{"formula": "Fe₂Co₄InSi", "sg": "R3̄m", "xc": "WC", "remark": "another spin order may be lower", "total magnetic moment [μB per formula unit]": 10.57}
{"formula": "WSeS", "sg": "Cm", "xc": "r2SCAN+rVV10", "total magnetic moment [μB per formula unit]": 0.00}
{"formula": "SrN2", "sg": "I4/mmm", "xc": "DFT-r2SCAN", "total magnetic moment [μB per formula unit]": 0.00}
{"formula": "GeSiS4", "sg": "I-4", "xc": "DFT-HSE06", "total magnetic moment [μB per formula unit]": 0.00}
{"formula": "CaSO₄", "sg": "I4̄2m", "xc": "DFT-PBE", "total magnetic moment [μB per formula unit]": 0.00}
{"formula": "Ba₃MgTe₄", "sg": "P4̄2₁c", "xc": "DFT-r2SCAN", "total magnetic moment [μB per formula unit]": 0.00}
{"formula": "Eu₃Au₈Sn₄", "sg": "P6₃mc", "xc": "PBE+U", "remark": "another spin order may be lower", "total magnetic moment [μB per formula unit]": 21.42}
{"formula": "Li₂RuBr₆", "sg": "R3̄", "xc": "PBEsol+SOC", "remark": "another spin order may be lower", "total magnetic moment [μB per formula unit]": 1.96}
{"formula": "CuAl2-type FeGe₂", "xc": "DFT-HSE06", "remark": "other calculations of this phase find no net moment", "total magnetic moment [μB per formula unit]": 2.16}
{"formula": "D022 VPd₃", "sg": "I4/mmm", "xc": "optPBE-vdW", "remark": "not the ground state", "total magnetic moment [μB per formula unit]": 0.67}
{"formula": "NaBaVF6", "sg": "P312", "xc": "DFT-HSE06", "total magnetic moment [μB per formula unit]": 2.00}
{"formula": "HfIr2Be2", "sg": "I4/mmm", "xc": "DFT-r2SCAN", "total magnetic moment [μB per formula unit]": 0.00}